Calculated properties

[PBE+D3(BJ)] Ta₂Mo₂S₅Te₃ in Cm: conventional cell volume = 487.8 Å³, number of formula units Z = 2, volume per atom = 20.32 Å³
[r²SCAN+rVV10] P2S7 in P21/c: conventional cell volume = 882.7 Å³, number of atoms in the cell = 36, volume per atom = 24.52 Å³
[DFT (r2SCAN)] Ge₇C in P4̄3m: conventional cell volume = 158.8 Å³, number of formula units Z = 1
[DFT (r2SCAN)] MoCoNi₂Si₅ in Imm2: conventional cell volume (Z = 2) = 239.6 Å³, volume per atom = 13.31 Å³
[PET-OMAD-S (machine-learned potential)] AuGaSe2 in R-3m: conventional cell volume (hexagonal axes, Z = 3) = 278.9 Å³, volume per atom = 23.24 Å³
[DFT-LDA] Nb₂Ru in I4/mcm: conventional cell volume (Z = 4) = 197.9 Å³, volume per atom = 16.49 Å³
[DFT (r2SCAN)] anti-PbCl2-type Rb₂Te: conventional cell volume = 560.3 Å³, number of atoms in the cell = 12, volume per atom = 46.69 Å³
[rev-vdW-DF2] NbGa in Pnma: conventional cell volume (Z = 4) = 133.3 Å³, volume per atom = 16.66 Å³
[DFT (PBEsol)] TiPt₈ in I4/mmm: conventional cell volume = 268.1 Å³, number of formula units Z = 2
[DFT (r2SCAN)] Ga₂TiO₂ in Pmma: conventional cell volume (20 atoms) = 288.6 Å³, volume per atom = 14.43 Å³
[DFT (r2SCAN)] OsIrAl₃ in I4mm: conventional cell volume = 137.0 Å³, number of formula units Z = 2, volume per atom = 13.70 Å³
[r²SCAN+rVV10] K₆Yb₃P₅S₂₀ in C2/c: conventional cell volume (272 atoms) = 7510 Å³